Calculated properties

tetragonal LaC2 (I4/mmm) by PBEsol => unit cell volume 98.88 Å³, number of formula units Z 2
cubic In3Pu (Pm-3m) by PBEsol => volume of the unit cell 95.30 Å³, number of formula units Z 1
tetragonal CrFe2Pt4 (P4/mmm) by r2SCAN => cell volume V (Z = 4) 399.0 Å³
trigonal Ge2Sc2Se5 (P-3m1) by LDA => volume of the conventional unit cell 199.5 Å³, number of atoms in the cell 9
hexagonal Cu2Sn3 (P63/mmc) by r2SCAN => volume of the unit cell (Z = 2) 206.5 Å³
tetragonal Cd3Te4Tl2 (P42/nnm) by PBEsol => unit cell volume (18 atoms) 575.6 Å³
tetragonal FeLiPt2 (P4/mmm) by r2SCAN => unit-cell volume 53.96 Å³, number of atoms in the cell 4
orthorhombic CdHg2S3 (Cmc21) by r2SCAN+D4 => conventional cell volume (24 atoms) 612.7 Å³, volume per atom 25.53 Å³
2H-SiC (P63mc) by revTPSS => unit cell volume 41.36 Å³, number of formula units Z 2
hexagonal AgHgIn6 (P-6m2) by PET-MAD-S 1.6 (machine-learned potential) (remark: doubtful: it relaxed to a cell whose proportions differ from the given one's by over 8%) => cell volume (Z = 1) 195.3 Å³, volume per atom 24.41 Å³
rhombohedral magnesium hafnate (MgHfO3) (R3c) by PBE0 => unit cell volume (hexagonal axes) 341.1 Å³, number of formula units Z 6
CuGa(CO3)2 (C2) by r2SCAN+U+rVV10 => cell volume 243.6 Å³, number of atoms in the cell 20